Computed values

* CGeSi6 (P3m1): PET-MAD-S 1.6 (machine-learned potential) volume of the conventional unit cell (Z = 1) 142.8 Å³, volume per atom 17.85 Å³
* Al<sub>3</sub>AsP<sub>2</sub> (Imm2): GFN1-xTB (tight binding) unit-cell volume (12 atoms) 257.1 Å³
* LaNi2Sn2 (I4/mmm): r2SCAN volume of the conventional unit cell (10 atoms) 208.0 Å³, volume per atom 20.80 Å³
* NbO<sub>6</sub>Sr<sub>2</sub>Ti (P4/mmm): PBEsol unit-cell volume 124.2 Å³, number of formula units Z 1, volume per atom 12.42 Å³
* Bi3SbS2Se2Te2 (Pm): PET-OMat-S+D3(BJ) (machine-learned potential) unit cell volume 289.0 Å³, number of atoms in the cell 10, volume per atom 28.90 Å³
* Cd2Zn2Te3S (C2): r2SCAN+rVV10 cell volume 457.8 Å³, number of atoms in the cell 16
* CSi<sub>7</sub> (Pm): HSE12s unit cell volume 137.4 Å³, number of atoms in the cell 8
* Fe<sub>2</sub>IrNiPt (Cm): r2SCAN unit cell volume (10 atoms) 131.4 Å³
* Al<sub>2</sub>La<sub>3</sub>O<sub>9</sub>Ti (P-3m1): PBE unit cell volume (15 atoms) 173.0 Å³
* Mg<sub>2</sub>O<sub>4</sub>Th (P4/nmm): r2SCAN+U volume of the conventional unit cell (Z = 2) 170.7 Å³, volume per atom 12.19 Å³
* AsMoO<sub>5</sub> (Pnma): r2SCAN+U unit-cell volume 390.9 Å³, number of formula units Z 4
* CsKNa2Te2 (P4mm): r2SCAN+D3(BJ) unit cell volume 222.8 Å³, number of formula units Z 1, volume per atom 37.13 Å³
* Br<sub>4</sub>Ca (P-1): r2SCAN conventional cell volume 319.4 Å³, number of atoms in the cell 10
* Cu<sub>2</sub>HgPbTe<sub>4</sub> (I-42m): AM05 unit cell volume (Z = 2) 501.4 Å³, volume per atom 31.34 Å³
* Mo<sub>2</sub>V<sub>7</sub> (C2/m): r2SCAN+rVV10 conventional cell volume 245.7 Å³, number of atoms in the cell 18
* EuPdRuGe2 (I-4m2): PBEsol unit cell volume (Z = 2) 180.4 Å³